First-principles data

When the platinum chromium oxide PtCrO4 (space group I41md, No. 109) is calculated with r²SCAN+U, the total magnetic moment is 2.00 μB per formula unit.

We ran r²SCAN+U on the silver nickel manganese oxide Ag2NiMnO4 (space group P2/c, No. 13) and found that its total magnetic moment is 0.00 μB per formula unit.

When Co2BiCu2In (space group P3m1) is calculated with DFT-PBEsol (remark: another spin order may be lower), the total magnetic moment is 0.72 μB per formula unit.

We ran r²SCAN+rVV10 on C2H10Cl4CuN2 (space group P21/c, No. 14) and found that its total magnetic moment is 0.00 μB per formula unit.

We ran DFT-r2SCAN on As2 Ba3 Fe2 O5 Sc2 (space group I4/mmm, No. 139) and found that its total magnetic moment is 0.00 μB per formula unit.

We ran HSE06+D3 on S3 Sb4 Te3 (space group R3m, No. 160) and found that its total magnetic moment is 0.00 μB per formula unit.

We ran DFT-r2SCAN on the barium rhodium molybdenum oxide Ba24RhMo7O48 (space group P-1, No. 2) (remark: the magnetic order is undecided) and found that its total magnetic moment is 3.00 μB per formula unit.

When the thallium aluminum telluride Tl3AlTe3 (space group P-1, No. 2) is calculated with DFT-r2SCAN, the total magnetic moment is 0.00 μB per formula unit.